{"compound": "AlCrF6", "space_group": "P-31c", "method": "r2SCAN+U", "average on-site plus induced spin moment μs per Cr [Bohr magnetons]": 3}
{"compound": "Ga8BiAs7", "space_group": "F-43m", "system": "at 300 K", "method": "DFT (r2SCAN)", "phonon frequency below which 50% of the heat is carried [cm⁻¹]": 48, "phonon frequency below which 90% of the heat is carried [cm⁻¹]": 113}
{"compound": "PtKCsP₂", "space_group": "#63", "method": "r2SCAN with spin–orbit coupling", "spin-splitting energy ΔE (VB) [meV]": 0.00, "spin-splitting parameter α of the valence band [eV Å]": 0.00, "conduction-band spin splitting [meV]": 0.00, "linear spin-splitting coefficient of the conduction band [eV Å]": 0.00}
{"compound": "Ir₂RhSc₄", "space_group": "#166", "method": "DFT (r2SCAN)", "G [GPa]": 48.7, "modulus of elasticity in tension [GPa]": 130, "Poisson ratio (ν)": 0.34, "theoretical density [g/cm³]": 8.52, "incompressibility K [GPa]": 132, "universal elastic anisotropy (AU)": 0.63}